Ag$_{3}$La$_{2}$Sr (space group P4/mmm); r2SCAN meta-GGA; ε$_{2}$^inter(0.5 eV): 45; ε$_{2}$^inter(0.75 eV): 39; ε$_{2}$^inter(1 eV): 26; ε$_{2}$^inter(1.25 eV): 15; ε$_{2}$^inter(1.5 eV): 11; ε$_{2}$^inter(2 eV): 10
NiZr (space group Pmma); r2SCAN meta-GGA; ε$_{2}$^inter(3 eV): 16; ε$_{2}$^inter(5 eV): 12
ScMgZn2 (space group Cmcm); r2SCAN meta-GGA; ε$_{2}$^inter(3 eV): 12; ε$_{2}$^inter(5 eV): 7.8
Au$_{4}$RhZn$_{5}$ (space group P4/mmm); r2SCAN meta-GGA; ε$_{2}$^inter(0.5 eV): 122; ε$_{2}$^inter(0.75 eV): 56; ε$_{2}$^inter(1 eV): 38; ε$_{2}$^inter(1.25 eV): 23; ε$_{2}$^inter(1.5 eV): 17; ε$_{2}$^inter(2 eV): 9.8
AlGa$_{2}$Mg$_{5}$ (space group P6$_{3}$/mmc); r2SCAN meta-GGA; ε$_{2}$^inter(3 eV): 11; ε$_{2}$^inter(5 eV): 2.0
Sc4RhInGa2 (space group R-3m); r2SCAN meta-GGA; ε$_{2}$^inter(3 eV): 16; ε$_{2}$^inter(5 eV): 9.5
YSc3Pt4 (space group P4/mmm); r2SCAN meta-GGA; ε$_{2}$^inter(0.5 eV): 14; ε$_{2}$^inter(0.75 eV): 4.7; ε$_{2}$^inter(1 eV): 5.4; ε$_{2}$^inter(1.25 eV): 11; ε$_{2}$^inter(1.5 eV): 9.6; ε$_{2}$^inter(2 eV): 7.8
In$_{3}$Mg$_{2}$Rh (space group P6$_{3}$/mmc); r2SCAN meta-GGA; ε$_{2}$^inter(3 eV): 14; ε$_{2}$^inter(5 eV): 5.2